First-principles data

r²SCAN predicts that Sc6Rh2Ag (Immm) has an E_hull of 43 meV/atom, an atomization energy per atom of 4.74 eV/atom, a DOS at the Fermi level of 1.03 per eV per atom, a bare Sommerfeld coefficient of 21.87 mJ/(mol K²) and a D_calc of 5.20 g/cm³. a learned potential, harmonic, at constant volume, on a structure that the potential relaxed and DFT didn't gives tetragonal SnTiO4 (I41md) (element: Ti) a harmonic heat capacity at 298 K by a learned potential of 109.8 J/(mol K). r²SCAN predicts that monoclinic Nb3HfMg2N6 (C2/m) has an E_hull of 86 meV/atom, an atomization energy per atom of 6.21 eV/atom, a DOS at the Fermi level of 0.28 per eV per atom, a bare Sommerfeld coefficient of 8.0 mJ/(mol K²), a D_calc of 7.67 g/cm³ and a formation energy E_f calculated with spin–orbit coupling (SOC) of -1.393 eV/atom. PBEsol+DMFT predicts that HoFe3B2 (P6/mmm) has an electronic specific-heat coefficient γ of 40.980 mJ/(mol K²). r²SCAN predicts that monoclinic GaIn3Pt2Sc2 (Cm) has an E_hull of 42 meV/atom, an atomization energy per atom of 4.48 eV/atom, a DOS at the Fermi level of 0.38 per eV per atom, a bare Sommerfeld coefficient of 7.12 mJ/(mol K²), a D_calc of 9.43 g/cm³ and a formation energy E_f calculated with spin–orbit coupling (SOC) of -0.791 eV/atom. PET-OMAD-S (machine-learned potential) predicts that tetragonal MgP2 (I4122) has a minimum optical phonon frequency ω_min at the Γ point (imaginary modes negative) of 106.9 1/cm, a coefficient of linear expansion at 300 K averaged over the three principal axes of 4.307 10⁻⁶/K, a Gruneisen gamma at 300 K of 0.347, a heat capacity Cp at 300 K of 64.74 J/(mol K) and a standard entropy at 298.15 K of 76.08 J/(mol K). r²SCAN predicts that tetragonal ZnScLa (P4/nmm) has an E_hull of 29 meV/atom, an atomization energy per atom of 3.39 eV/atom, a DOS at the Fermi level of 0.77 per eV per atom, a bare Sommerfeld coefficient of 5.46 mJ/(mol K²) and a D_calc of 5.26 g/cm³. r²SCAN predicts that monoclinic Pa5LiS8 (C2) has an E_hull of 71 meV/atom, an atomization energy per atom of 5.87 eV/atom, a DOS at the Fermi level of 0.61 per eV per atom, a bare Sommerfeld coefficient of 20.2 mJ/(mol K²), a D_calc of 8.28 g/cm³ and a formation energy E_f calculated with spin–orbit coupling (SOC) of -1.790 eV/atom. r²SCAN gives monoclinic ZnTaTi3 (C2/m) an E_hull of 67 meV/atom, an atomization energy per atom of 4.74 eV/atom, a DOS at the Fermi level of 0.87 per eV per atom, a bare Sommerfeld coefficient of 10.25 mJ/(mol K²), a D_calc of 7.69 g/cm³ and a formation energy E_f calculated with spin–orbit coupling (SOC) of -0.045 eV/atom. a learned potential, quasi-harmonic to first order, at constant pressure, without any electrons' part, on a structure that the potential relaxed and DFT didn't predicts that ThCr2Si2-type Co2ScSi2 has a MLIP-predicted specific heat at constant pressure at 300 K of 107.5 J/(mol K). PBEsol predicts that Ba2ScTaO6 (C2/m) has a minimum optical phonon frequency ω_min at the Γ point (imaginary modes negative) of 85.61 1/cm, a coefficient of linear expansion at 300 K averaged over the three principal axes of 7.590 10⁻⁶/K, a Gruneisen gamma at 300 K of 1.503, a heat capacity Cp at 300 K of 207.2 J/(mol K) and a standard entropy at 298.15 K of 238.6 J/(mol K). r²SCAN gives monoclinic Pt3Si4 (C2/m) an E_hull of 53 meV/atom, an atomization energy per atom of 5.64 eV/atom, a DOS at the Fermi level of 0.30 per eV per atom, a bare Sommerfeld coefficient of 4.90 mJ/(mol K²), a D_calc of 10.35 g/cm³ and a formation energy E_f calculated with spin–orbit coupling (SOC) of -0.527 eV/atom.